Task: estimate the DFT-r2SCAN result for Ba2NiRhGa6 in R-3m.
Answer: ε2^inter(0.5 eV) 39, ε2^inter(0.75 eV) 50, ε2^inter(1 eV) 35, ε2^inter(1.25 eV) 34, ε2^inter(1.5 eV) 29 and ε2^inter(2 eV) 25